crystal  space group  theory  remark  result
In₃Ga₂PSb₄  R3m, rhombohedral  MACE-MPA-0 (machine-learned potential)  -  unit-cell volume (hexagonal axes) 954.0 Å³; number of formula units Z 3; volume per atom 31.80 Å³
RbGdF₄  P6̄, hexagonal  DFT (PBE)  -  unit-cell volume 283.5 Å³; number of atoms in the cell 18
CdCo₂O₃  I4̄m2, tetragonal  DFT (PBE)  not the ground state  unit-cell volume 159.2 Å³; number of formula units Z 2
HfWN₂  P6̄m2, hexagonal  PET-MAD-S 1.6 (machine-learned potential)  -  unit-cell volume 42.44 Å³; number of atoms in the cell 4
Pb₃HfZr₂O₉  P3m1, trigonal  DFT (r2SCAN)  -  unit-cell volume (15 atoms) 218.6 Å³
W₂V₄C₅Si  P3m1, trigonal  PET-OMat-S (machine-learned potential)  -  unit-cell volume 124.9 Å³; number of formula units Z 1
CaScCu2Ga2  P-3m1  DFT-LDA  -  unit-cell volume (6 atoms) 104.1 Å³
Cs₂CdClI₃  Immm, orthorhombic  hybrid DFT (HSE06)  -  unit-cell volume 625.8 Å³; number of formula units Z 2
TiTaNb₂  Pmmm, orthorhombic  r²SCAN+SOC  -  unit-cell volume (Z = 1) 70.89 Å³; volume per atom 17.72 Å³
ilmenite-type ZnSiO3  R-3  PET-MAD-S 1.6 (machine-learned potential)  -  unit-cell volume (hexagonal axes, Z = 6) 268.4 Å³
La8YSc7O24  P-1  hybrid DFT (HSE06)  -  unit-cell volume (40 atoms) 540.0 Å³
Rb₂MgICl₃  Immm, orthorhombic  r²SCAN+D3(BJ)-ATM  -  unit-cell volume (Z = 2) 466.7 Å³